DFT results

NdPtSb (space group F-43m), (110) surface; r2SCAN; surface energy 1.12 J/m2
Ta2C (space group Pnnm), (010) surface, ending in Ta over C; r2SCAN; surface energy 3.75 J/m2
TaMn(111) surface (space group Pm-3m, cubic), non-spin-polarized; r2SCAN; surface energy 3.74 J/m2
ScPdGe(11-21) surface (space group P-62m, hexagonal); r2SCAN; surface energy 1.38 J/m2
ceria (ceric oxide), (331) surface; r2SCAN; surface energy 1.09 J/m2 [experiment: CeO2 (Fm-3m): mean surface energy 0.86 J/m² (surface enthalpy, hydrated surface, averaged over facets, calorimetry on nanoparticles)]
PdAu4In2 (space group Cmmm), (110) surface, ending in half a plane of Au over AuIn; r2SCAN; surface energy 0.87 J/m2
Cu3Ga(021) surface (space group Pmmn, orthorhombic); r2SCAN; surface energy 1.25 J/m2
Ca2ZnSi(100) surface (space group P2_1/m, monoclinic); r2SCAN; surface energy 0.53 J/m2
Ag2Th2N2TeSe(001) surface (space group P4/nmm, tetragonal); r2SCAN (remark: may be polar); surface energy 1.39 J/m2
Rb3NbTe4 (space group I-43m), (110) surface; r²SCAN+rVV10; surface energy 0.26 J/m2
Sn3As2O(10-1) surface (space group Cm, monoclinic); r2SCAN; surface energy 0.29 J/m2
Li3YAs2 (space group P-3m1), (11-20) surface, 12.6 Å film; HSE06; surface energy 0.93 J/m2